With r²SCAN+Gutzwiller, we obtain for ErCoAl [Amm2, No. 38] (remark: 4f moments left out) a quasiparticle mass renormalisation m*/m_DFT within the Gutzwiller approximation (GA) of 1.11 and an RMS local magnetic moment along one axis on the most magnetic site (Gutzwiller approximation) of 1.37 μ_B. With HSE06 with spin–orbit coupling, we obtain for n-type conduction in Ba3Si4P6 [P21/m, No. 11] a maximum PF/τ at room temperature of 5.9 ×10¹⁰ W/(m K² s), a maximum PF/τ at 600 K of 17 ×10¹⁰ W/(m K² s) and a maximum PF/τ at 900 K of 29 ×10¹⁰ W/(m K² s). With r2SCAN, we obtain for Ag2ZnGeS4 [Pmn21] (at 300 K) a 3rd-order/2nd-order force ratio in percent for thermal displacements with classical statistics of 22, a 100 × τ_4ph⁻¹/τ_total⁻¹ for heat-carrying modes of 24 and a percent of lattice heat conduction due to interband phonon tunneling of 11. Calculations on NiRhPdPt [I-4m2, No. 119] with r2SCAN yield a compression modulus of 222 GPa. Calculations on NaInTeS [Cc] with r²SCAN+rVV10 yield an electron density-of-states effective mass of 0.25 m_e, an effective density of states in the conduction band at room temperature of 3.2e+18 cm⁻³, a gap to the next-higher conduction band of 0.75 eV, a hole effective mass mp* of 0.86 m_e, an effective hole mass for density of states calculations of 1.0 m_e and an effective density of states in the valence band at room temperature of 2.6e+19 cm⁻³. Calculations on ScZrAl4 [F-43m, No. 216] with r2SCAN yield an elastic constant C11 of 246 GPa, an elastic constant C12 of 39.8 GPa and an elastic constant C44 of 90.3 GPa. With r²SCAN with HSE06 band edges, we obtain for Mo on In2AsP(001) (remark: this method failed a lab check: a barrier's change between two contacts on one III–V crystal; this method failed a lab check: a barrier's change between two nitrides or other such compounds on Si or Ge) an electron Schottky barrier of -0.06 eV and a hole Schottky barrier of 0.81 eV. Calculations on La2SiBr2 [P-3m1] with r²SCAN+rVV10 yield an electron eff. mass (ab plane) of 0.29 m_e and an electron effective mass me* along the c direction of 1.0 m_e. With r2SCAN, we obtain for LiAg3Sc4S8 [R-3m, No. 166] a shear modulus of 29 GPa and a modulus of elasticity of 78 GPa. With r²SCAN+rVV10, we obtain for TlMn3S6 [P-3m1] an ε2 at 0.5 eV excluding the intraband (Drude) term of 20, an ε2 at 0.75 eV excluding the intraband (Drude) term of 17, an ε2 at 1 eV excluding the intraband (Drude) term of 15, an ε2 at 1.25 eV excluding the intraband (Drude) term of 14, an ε2 at 1.5 eV excluding the intraband (Drude) term of 13 and an ε2 at 2 eV excluding the intraband (Drude) term of 14. Calculations on SrAg2 [Imma, No. 74] with r2SCAN yield an elastic constant C11 of 80.9 GPa, an elastic constant C12 of 26.0 GPa, an elastic constant C13 of 48.6 GPa, an elastic constant C22 of 63.9 GPa, an elastic constant C23 of 28.2 GPa and an elastic constant C33 of 76.8 GPa. Calculations on KY3F10-type KYb3F10 with r2SCAN yield a Vzz(K) of 0.00 ×10²¹ V/m².